Crystal; Symmetry; Functional; Highest phonon frequency [cm-1]; Mean phonon frequency [cm-1]; Debye temperature of the mean phonon frequency [K]; Widest phonon gap [cm-1]; Zero point energy [meV/atom]; Isochoric specific heat at 298 K [J/(g K)]
Ca6Ni5O15; P21; r²SCAN+U; 684; 361; 692; 7; 67.1; 0.640